formula & space group & method & E_mix (ref. BeTe and BeS, both F-43m) [meV per atom] \\
\hline
Be2TeS & P-4m2, No. 115 & DFT (PBE) & 101.2 \\